Simulation summary

orthorhombic NbMoB2 (space group Pmc21) / r2SCAN / N(EF) 0.43 per eV per atom
monoclinic La4AsTe2Se (space group P2/m) / r2SCAN+rVV10 / N(EF) 0.46 per eV per atom